formula; space group; theory; cell volume (hexagonal axes, 48 atoms) [Å³]
Zr8Ga4B3C; R-3m; DFT (PBEsol); 817.2